Calculated properties

Q: What does r2SCAN meta-GGA give for Y3Zn8Ga3 in Immm?
A: The ħω_p (intraband, unscreened) is 4.30 eV, the minimum Drude plasma frequency over polarization directions is 3.35 eV, the energy of the lowest plasmon mode is 13.57 eV, the plasmonic figure of merit −ε′/ε″ at 633 nm is 0.33, the solar absorptivity of the opaque material is 36 % and the daylight transmission at 10 nm thickness is 22 %.

Q: What does r2SCAN meta-GGA give for ScMgAg2 in P4/mmm?
A: The reflectance (λ = 450 nm) is 48 %, the reflectance (λ = 550 nm) is 55 %, the reflectance (λ = 633 nm) is 52 % and the reflectance (λ = 650 nm) is 52 %.

Task: estimate the r2SCAN+rVV10 result for Sr4GaSb4 in P42/nmc.
Answer: mean Sr Bader volume 21.4 Å³, mean Ga Bader volume 18.5 Å³ and mean Sb Bader volume 51.4 Å³

Task: estimate the r2SCAN meta-GGA result for Mg3RhIn in Cmcm.
Answer: C11 115 GPa, C12 38.4 GPa, C13 60.4 GPa, C22 120 GPa, C23 59.5 GPa and C33 80.5 GPa

Q: What does HSE06 hybrid DFT give for Ba3Sb4Se9 in P21/c?
A: The computed energy band gap is 1.43 eV.

Task: estimate the r2SCAN meta-GGA result for K2UTiN4 in P2/m.
Answer: electron effective mass for density of states calculations 2.3 mₑ, conduction-band effective DOS at 300 K 8.6e+19 cm^-3, energy separation between the two lowest conduction bands 0.57 eV, hole mass 1.1 mₑ, hole density-of-states effective mass 1.2 mₑ and effective DOS Nv (T = 300 K) 3.5e+19 cm^-3

Task: estimate the r2SCAN meta-GGA result for Ba9Zr8TeO27 in Cm.
Answer: high-frequency dielectric constant ε∞ (r2SCAN) 4.60

Q: What does r2SCAN+rVV10 give for a-As20Ge24Te56 (remark: a learned potential made the glass)?
A: The high-frequency dielectric constant ε∞ is 15.6 and the static dielectric constant ε0 is 24.0.

Task: estimate the r2SCAN meta-GGA result for CrAg3Au12 in P4/mmm.
Answer: magnetic moment 0.28 μB per atom

Q: What does r2SCAN+rVV10 give for Tl3GeF7 in Cm?
A: The germanium electric field gradient (Vzz) is 0.38 ×10²¹ V/m², the EFG asymmetry (Ge) is 0.98, the magnitude of CQ(Ge) is 1.78 MHz and the highest ν_NQR(Ge) is 0.272 MHz.

Q: What does MS1 give for MgAuPd2 in P4/mmm?
A: The cell volume per atom is 15.5 Å³ per atom.

Task: estimate the r2SCAN meta-GGA result for Pr4O4(PO4)Cl in Pmn21.
Answer: C44 55.3 GPa, C55 33.1 GPa and C66 27.1 GPa

Task: estimate the r2SCAN+D4 result for BeCu2SiS4 in I-42m (biaxially strained by +2% in the (100) plane).
Answer: lowest zone-centre optic mode frequency (negative when imaginary) 108.5 cm-1, average ε∞ 6.594 and mean long-wavelength refractive index 2.568

Q: What does r2SCAN meta-GGA give for a (0001)-oriented surface of Sc3B4O in R-3m?
A: The specific surface energy is 2.03 J/m2.

Task: estimate the r2SCAN with HSE06 band edges result for Dy_Y in Ba2Y(CO3)2F3 in Pbcn (under the most favorable growth conditions for the defect).
Answer: defect formation energy E^f for a mid-gap Fermi level -0.10 eV

Q: What does r2SCAN meta-GGA give for CoTa8Se8 in Pnma?
A: The magnetic moment is 0.00 μB per atom.

Task: estimate the r2SCAN+D3(BJ) result for C8H6Se2 in P21/c.
Answer: mh* (harmonic average over directions) 2.393 mₑ

Task: estimate the r2SCAN with HSE06 band edges result for K_Ba in barium metaantimonate in P-31m (under the most favorable growth conditions for the defect) (remark: further charges may be stable).
Answer: defect formation energy E^f for a mid-gap Fermi level 0.62 eV

Task: estimate the r2SCAN meta-GGA result for Zr6Pt16Al7 in Fm-3m.
Answer: enthalpy of formation -1.17 eV atom⁻¹

Task: estimate the r2SCAN meta-GGA result for SrNi2P4 in Fddd.
Answer: magnitude of CQ(Ni) 7.16 MHz, highest ν_NQR(Ni) 3.67 MHz, phosphorus electric field gradient (Vzz) 7.25 ×10²¹ V/m² and EFG asymmetry (P) 0.93

Q: What does HSE06 hybrid DFT give for Ti7NbC4 in R3m?
A: The lowest zone-centre optic mode frequency (negative when imaginary) is 201.2 cm-1.

Q: What does r2SCAN+rVV10 give for Cs3Y2ThS6 in C2/m?
A: The ħω_p (intraband, unscreened) is 2.24 eV, the minimum Drude plasma frequency over polarization directions is 1.95 eV, the energy of the lowest plasmon mode is 1.00 eV, the optical transparency window width ΔE above the plasmon is 0.24 eV, the solar absorptivity of the opaque material is 82 % and the daylight transmission at 10 nm thickness is 93 %.

Q: What does r2SCAN with HSE06 band edges give for Li_Zn in Mg5ZnO6 in C2/m (remark: further charges may be stable)?
A: The photoluminescence linewidth at 300 K for recombination of a conduction-band electron with the defect in charge state 0 is 0.71 eV.

Task: estimate the r2SCAN meta-GGA result for Zr2VN2 in C2/m.
Answer: C44 109 GPa, C55 145 GPa, C66 112 GPa, C15 5.0 GPa, C25 4.0 GPa and C35 2.8 GPa